BiBr6InSn (space group P-31c, trigonal)
functional: r2SCAN+rVV10 shifted to the HSE06 gap
computed absorption onset relative to the band gap: 0.14 eV
threshold energy for direct absorption of 10 per micrometer: 3.04 eV
coefficient of direct absorption for 589 nm light: 0.65 per μm
photovoltaic efficiency limit of a 0.5 μm film from direct optical transitions: 17.1 %

AlMgPdSc (space group F-43m, cubic)
functional: DFT (r2SCAN)
ħω_p: 1.95 eV
root mean square (RMS) electron velocity on the Fermi surface: 3.25 ×10⁵ m/s
ρ0λ product: 43.9 ×10⁻¹⁶ Ω m²

CrMoO6Sr2 (space group P21/c, monoclinic)
functional: r2SCAN+U
magnetic moment at the Cr site: 2.31 μ_B
magnetic moment at the Mo site: -0.48 μ_B

ordered MgS0.25Te0.75 (space group Cm, monoclinic), (001) biaxial strain, ε = +2%
functional: DFT (r2SCAN)
E_strained − E_unstrained: 3.895 meV atom⁻¹
half-trace of the in-plane stress tensor (compression negative): 1.009 GPa

Rb3CaZn2F9 (space group P-3m1)
functional: DFT (r2SCAN)
m* of holes parallel to the (001) plane: 3.4 m_e
c-axis hole mass mh,c: 4.2 m_e

GaKSb4 (space group Pnma, orthorhombic)
functional: r2SCAN+rVV10
ρ: 5.08 g/cm³
E_coh per atom: 2.83 eV atom⁻¹

AlNi2SbZr2 (space group I-42d, tetragonal)
functional: DFT (r2SCAN)
vibrational frequency with the highest IR intensity: 236 cm⁻¹
IR intensity of the most intense mode: 665 km/mol
total IR intensity: 2029 km/mol
highest longitudinal-optic (LO) polar mode frequency: 312 cm⁻¹

amorphous zirconium-tantalum-silicon (55 at.% Zr, 25 at.% Ta and 20 at.% Si)
functional: DFT (r2SCAN)
remark: a learned potential made the glass
harmonic vibrational heat capacity per unit mass at 500 K: 0.241 kJ/(kg K)
harmonic vibrational heat capacity per unit mass at 600 K: 0.243 kJ/(kg K)

Ag2InGaSe4 (space group I-4)
functional: r2SCAN+rVV10
average on-site force constant of Ag: 50 N/m
average on-site force constant of In: 139 N/m
average on-site force constant of Ga: 152 N/m
average on-site force constant of Se: 128 N/m

Hf3TiO8 (space group I-42m)
functional: DFT (r2SCAN)
∂Eg/∂p: 5.2 meV/GPa
computed ∂Eg/∂(ln V): -1.08 eV
computed direct-gap volume deformation potential aV: -1.07 eV
hydrostatic bulk modulus: 208 GPa

Al2GeSe (space group I-42d, tetragonal)
functional: DFT (r2SCAN)
abs(CQ) for Ge: 3.05 MHz
highest nuclear quadrupole resonance frequency of germanium: 0.509 MHz
zz component of the Se electric-field-gradient tensor in its principal axis system: 1.07 ×10²¹ V/m²
Se quadrupolar asymmetry parameter ηQ: 0.00

Ca2CoNi3 (space group C2/m, monoclinic)
functional: DFT-PBEsol
compression modulus: 101 GPa

tetragonal ZnSiAs2 (110) on an orthorhombic Au2O3 (010) substrate
functional: r2SCAN+rVV10 with HSE06 band edges
Ev(ZnSiAs2) - Ev(Au2O3): 1.30 eV
Ec(ZnSiAs2) - Ec(Au2O3): 0.49 eV

InGaAl2O6 (space group C2/c)
functional: DFT (r2SCAN)
lattice contribution to the thermal conductivity at 300 K, maximized over direction (Boltzmann equation, r2SCAN functional): 7.70 W/(m K)

CrFe2MoTi4 (space group P4/mmm, tetragonal)
functional: LAK
remark: doubtful: it includes the strain energy of another functional's geometry
formation energy: 0.17 eV atom⁻¹

NiO3Pb (space group R-3, rhombohedral)
functional: DFT-PBEsol
V/N: 14.6 A^3/atom

B5BrO9Pb2 (space group Pnn2, orthorhombic)
functional: DFT (r2SCAN)
hydrostatic bulk modulus: 71.3 GPa

AlInScZr (space group P4mm, tetragonal)
functional: DFT (r2SCAN)
dNN(Zr–Al): 2.98 Å
dNN(Sc–Al): 2.99 Å
nearest-neighbour In–In distance: 3.07 Å

InS (space group R-3m, rhombohedral)
functional: HSE06+D3
lowest ω_opt(Γ) (< 0 if imaginary): 46.60 cm⁻¹

LiV2O5 (space group Pmn21)
functional: r2SCAN+U
11 component of the elastic stiffness tensor in Voigt notation: 181 GPa
12 component of the elastic stiffness tensor in Voigt notation: 38.5 GPa
13 component of the elastic stiffness tensor in Voigt notation: 90.1 GPa
22 component of the elastic stiffness tensor in Voigt notation: 49.9 GPa
23 component of the elastic stiffness tensor in Voigt notation: 22.6 GPa
33 component of the elastic stiffness tensor in Voigt notation: 172 GPa

NbO (space group Pm-3m, cubic), (110) biaxial strain, ε = +3%
functional: DFT (LDA)
lowest ω_opt(Γ) (< 0 if imaginary): 131.7 cm⁻¹

Tl4Si2Te5Se (space group P-1)
functional: r2SCAN+rVV10
net spin moment: 0.00 μB per atom

O3Tl4 (space group P21/m, monoclinic)
functional: HSE06 with spin–orbit coupling
intrinsic electron or hole concentration at 600 K: 4.6e+14 cm⁻³
intrinsic electron or hole concentration at 900 K: 4.9e+16 cm⁻³

AgAlSe4Sn (space group I-4, tetragonal)
functional: r2SCAN+rVV10
aa component of the lattice thermal conductivity tensor at 300 K (BTE with r2SCAN force constants): 1.94 W/(m K)
κ_lat,b (300 K, BTE, r2SCAN): 1.94 W/(m K)
κL along c at 300 K (r2SCAN-BTE): 2.10 W/(m K)
r2SCAN BTE mean free path Λ50 at 50% thermal conductivity accumulation at 300 K: 58.9 nm
isotopically pure average lattice thermal conductivity at 300 K (r2SCAN, BTE): 2.01 W/(m K)
four-phonon contribution to the total scattering rate of heat-carrying phonons at 300 K (BTE, r2SCAN): 18.9 %

InNbTa4 (space group C2/m, monoclinic)
functional: DFT (r2SCAN)
11 component of the elastic stiffness tensor in Voigt notation: 238 GPa
12 component of the elastic stiffness tensor in Voigt notation: 144 GPa
13 component of the elastic stiffness tensor in Voigt notation: 146 GPa
22 component of the elastic stiffness tensor in Voigt notation: 240 GPa
23 component of the elastic stiffness tensor in Voigt notation: 144 GPa
33 component of the elastic stiffness tensor in Voigt notation: 265 GPa

BTa4Te8 (space group Pbam, orthorhombic)
functional: r2SCAN+rVV10
interband ε2 averaged over 800–2500 nm: 15

NaNbO6Sr3 (space group R-3c, rhombohedral)
functional: DFT (r2SCAN)
energy separation between the two highest valence bands: 0.00 eV

CaIn6Na8S16Ti (space group P2/m, monoclinic)
functional: hybrid DFT (HSE06)
computed band gap Eg: 1.76 eV

BaBi3Fe3TiO12 (space group R3)
functional: r2SCAN+U and HSE06
15 component of the elastic stiffness tensor in Voigt notation: -1.8 GPa

Sr3CaIrO6 (space group R-3c), S substituting for O, 1 in 24
functional: r2SCAN+D3(BJ)
total magnetic moment per cell: 4 μ_B
largest on-site spin moment: 0.534 μ_B

AuCa2CoN (space group P4/mmm, tetragonal)
functional: DFT (r2SCAN)
zz component of the N electric-field-gradient tensor in its principal axis system: -2.47 ×10²¹ V/m²
N quadrupolar asymmetry parameter ηQ: 0.00
abs(CQ) for N: 1.22 MHz
highest nuclear quadrupole resonance frequency of nitrogen: 0.917 MHz

La4SiN2 (space group Cmcm)
functional: DFT (r2SCAN)
unscreened Drude plasma frequency ħω_p: 2.38 eV
smallest principal Drude plasma energy ħω_p: 1.70 eV
position of the lowest plasmon resonance: 11.76 eV
solar-weighted absorptance of an optically thick sample: 56 %
visible light transmittance of a 10 nm film: 43 %
width of the hyperbolic frequency range: 0.04 eV